| Formula | Space group | Theory | g(E<sub>F</sub>) [per eV per atom] |
|---|---|---|---|
| Rb2Pa2PuSe6 | C2/m | r2SCAN+rVV10 | 0.37 |
| La<sub>4</sub>Ni<sub>2</sub>Cu | Cc | r2SCAN meta-GGA | 0.81 |
| MnCo<sub>5</sub> | C2/m | r2SCAN meta-GGA | 0.79 |
| ScNiIn | P-62m | r2SCAN meta-GGA | 0.84 |